GaRbO2 [Cmce]; PET-MAD, harmonic (on a structure that the potential relaxed and DFT didn't); lowest optical phonon at Γ (negative if imaginary) by a learned potential: 52 cm⁻¹; highest phonon at Γ without the LO shift by a learned potential: 817 cm⁻¹; lowest phonon among the waves that double the cell (negative if imaginary) by a learned potential: 25 cm⁻¹; most imaginary phonon (negative, or 0 if there is none) by a learned potential: 0 cm⁻¹; top of the phonon spectrum by a learned potential: 819 cm⁻¹; mean phonon frequency by a learned potential: 289 cm⁻¹
LiBF4 (lithium fluoroborate) [P21]; a learned potential, harmonic, on a structure that the potential relaxed and DFT didn't; lowest optical phonon at Γ (negative if imaginary) by a learned potential: 57 cm⁻¹; highest phonon at Γ without the LO shift by a learned potential: 1184 cm⁻¹; lowest phonon among the waves that double the cell (negative if imaginary) by a learned potential: 35 cm⁻¹; most imaginary phonon (negative, or 0 if there is none) by a learned potential: 0 cm⁻¹; top of the phonon spectrum by a learned potential: 1216 cm⁻¹; mean phonon frequency by a learned potential: 456 cm⁻¹
InSeI [P3m1]; a learned potential, harmonic, on a structure that the potential relaxed and DFT didn't; lowest optical phonon at Γ (negative if imaginary) by a learned potential: 39 cm⁻¹; highest phonon at Γ without the LO shift by a learned potential: 197 cm⁻¹; lowest phonon among the waves that double the cell (negative if imaginary) by a learned potential: 17 cm⁻¹; most imaginary phonon (negative, or 0 if there is none) by a learned potential: 0 cm⁻¹; top of the phonon spectrum by a learned potential: 223 cm⁻¹; mean phonon frequency by a learned potential: 112 cm⁻¹
Hg3Li8S6 [C2]; PET-MAD, harmonic (on a structure that the potential relaxed and DFT didn't); lowest optical phonon at Γ (negative if imaginary) by a learned potential: 18 cm⁻¹; highest phonon at Γ without the LO shift by a learned potential: 459 cm⁻¹; lowest phonon among the waves that double the cell (negative if imaginary) by a learned potential: 10 cm⁻¹; most imaginary phonon (negative, or 0 if there is none) by a learned potential: 0 cm⁻¹; top of the phonon spectrum by a learned potential: 474 cm⁻¹; mean phonon frequency by a learned potential: 246 cm⁻¹